Simulation summary

At the HSE06+D3 level, zinc-blende MgSe (space group F-43m) shows a total magnetic moment per atom of 0.00 Bohr magnetons per atom. At the r2SCAN+SOC level, the (110) face of Mg3Zn2In (space group P4/mmm) (4.6 Å film) (remark: doubtful: it includes the strain energy of another functional's geometry) shows a surface formation energy of 0.72 J m-2. At the r2SCAN+rVV10 level, TlPb2PuCl8 (space group Pmmm) shows a hull distance of 53 meV atom⁻¹, a cohesion energy of 3.63 eV atom⁻¹, a ρ_calc of 5.60 g/cm^3 and a formation enthalpy with spin-orbit coupling of -1.653 eV atom⁻¹. At the r2SCAN with HSE06 band edges level, fluorine substituting for oxygen in SrCu2O2 (space group I4_1/amd) (in the growth that favours it most) shows an E_f(q = +1, EF = E_VBM) of 1.11 eV, an E_f(q = 0, EF = E_VBM) of 3.03 eV and an E_f(q = -1, EF = E_VBM) of 5.13 eV. At the r²SCAN level, La2CuGa7 (space group P4mm) shows a 11 component of the elastic stiffness tensor in Voigt notation of 119 GPa, a 12 component of the elastic stiffness tensor in Voigt notation of 46.7 GPa, a 13 component of the elastic stiffness tensor in Voigt notation of 65.6 GPa, a 33 component of the elastic stiffness tensor in Voigt notation of 125 GPa, a 44 component of the elastic stiffness tensor in Voigt notation of 55.1 GPa and a 66 component of the elastic stiffness tensor in Voigt notation of 48.1 GPa. At the r2SCAN shifted to the HSE06 gap level, Ba3W2O9 (space group R-3c) shows a RI at 589 nm (polarization ⊥ c) of 2.11 and an index of refraction along c at a wavelength of 589 nm of 2.00. According to r2SCAN+rVV10, a Bi2O2Te (101)/ZrSiO4 (100) stack has an interfacial work of separation of 0.573 J m-2, a shortest film–substrate distance of 1.98 Å and an interface dipole potential of -1.36 eV. At the r²SCAN level, Ac2O2Se (space group P-3m1) (at 600 K) shows a phononic part of the thermal conductivity for heat flow along the crystallographic a axis of 5.2 W m⁻¹ K⁻¹, a b-axis lattice thermal conductivity of 5.2 W m⁻¹ K⁻¹ and a lattice thermal conductivity along [001] of 3.6 W m⁻¹ K⁻¹. According to SevenNet-l3i5+D3(BJ) (machine-learned potential), a neutral selenium-site vacancy (site 2 of 3) in In4Se3S (space group P-3m1) (48-atom cell, from the pure elements) has a ΔEf of 2.00 eV. At the r2SCAN+rVV10 level, BaYAgSe3 (space group Cmcm) shows a phonon cut-off frequency ν_max of 214 cm^-1, a highest long-wavelength LO phonon frequency ωLO of 214 cm^-1, an arithmetic mean of the phonon frequencies of 118 cm^-1, a Debye temperature from the first moment of the phonon density of states of 227 K, a largest phonon band gap of 0 cm^-1 and a ZPVE of 22.0 meV atom⁻¹. At the PET-OMat-S (machine-learned potential) level, PtFe2Ni5 (space group Cmmm) shows an atomic volume of 11.7 Å³ per atom. At the r2SCAN+U level, Cs2RbWF6 (space group Fm-3m) shows an electron effective mass for density of states calculations of 0.29 m₀, an effective conduction band density of states (300 K) of 3.9e+18 cm^-3, an energy separation to the next conduction band of the same spin of 1.36 eV, an energy separation to the opposite-spin conduction band minimum of 0.27 eV, an effective mass of holes of 24 m₀ and a mh* (DOS) of 27 m₀. According to r2SCAN+SOC, ZrOs2Sn (space group Fm-3m) has a mh* (harmonic average over directions) of 0.145 m₀. According to r²SCAN, amorphous Fe65B20Zr15 (remark: a learned potential made the glass) has a volumetric mass density of 7.153 g/cm^3 and a formation energy per atom (E_form) of -0.037 eV atom⁻¹. According to r²SCAN, BaZn2In2 (space group P4/nmm) has a barium 5d density of states at the Fermi energy per eV per barium atom of 0.60, a zinc 3d density of states at the Fermi energy per eV per zinc atom of 0.010, an indium 5s density of states at the Fermi energy per eV per indium atom of 0.046 and an indium 5p density of states at the Fermi energy per eV per indium atom of 0.54. At the HSE level, a neutral palladium-on-molybdenum antisite defect in Mg2MoPd9 (space group P4/mmm) (48-atom cell, from the pure elements) (remark: doubtful: it includes the strain energy of another functional's geometry) shows a ΔEf of 0.09 eV.